Calculated properties

Calculations on CaYNb2O7 (calcium yttrium niobium oxide) [Imma, #74] with r2SCAN shifted to the HSE06 gap yield a theoretical absorption edge offset above Eg of 0.17 eV, a lowest photon energy with direct absorption coefficient α_dir ≥ 10 μm⁻¹ of 1.68 eV, a direct absorption coefficient at 589 nm of 5.5 per μm and a maximum theoretical PV efficiency for a 0.5-micrometer-thick absorber (direct absorption only) of 24.8 %.

With r2SCAN+rVV10 shifted to the HSE06 gap, we obtain for Fr2NaAs (francium sodium arsenide) [P63/mmc, #194] a theoretical absorption edge offset above Eg of 0.22 eV, a lowest photon energy with direct absorption coefficient α_dir ≥ 10 μm⁻¹ of 1.75 eV, a direct absorption coefficient at 589 nm of 60 per μm and a maximum theoretical PV efficiency for a 0.5-micrometer-thick absorber (direct absorption only) of 6.6 %.